First-principles data

SrLaAg₂Ga₂ (P3̄m1) | r²SCAN | cell volume V (Z = 1): 150.9 Å³
strontium magnesium tetrafluoride (SrMgF₄) (P4/mmm) | GGA-PBEsol | cell volume V (6 atoms): 78.48 Å³ | volume per atom: 13.08 Å³
LaY₂Cu₃O₆ (C2/m) | GGA-PBEsol | cell volume V (Z = 2): 381.8 Å³
Rh₇Au₂ (P3̄1m) | LDA | cell volume V (9 atoms): 125.7 Å³
LaSiO (C2/m) | r²SCAN | cell volume V: 242.8 Å³ | number of atoms in the cell: 12
PtZnSi₄N₄ (P4₂/mcm) | GGA-PBEsol | cell volume V: 581.2 Å³ | number of formula units Z: 2
MnZnOTe (P3m1) | SevenNet-l3i5 (machine-learned potential) | cell volume V (Z = 1): 84.30 Å³ | volume per atom: 21.07 Å³
Ca4PBr5 (C2/m) | r²SCAN | cell volume V (Z = 2): 614.3 Å³
Ca2V2O7 (C2/m) | PET-OMAD-S (machine-learned potential) | cell volume V: 320.1 Å³ | number of atoms in the cell: 22
RhPt₂Ga₂ (P3̄m1) | AM05 | cell volume V (Z = 1): 75.90 Å³ | volume per atom: 15.18 Å³
NpP (P63/mmc) | GGA-PBEsol | cell volume V (Z = 2): 84.96 Å³ | volume per atom: 21.24 Å³
beryllium monosulfide (BeS) (P4₂/mnm) | r²SCAN+rVV10 | cell volume V: 119.9 Å³ | number of formula units Z: 4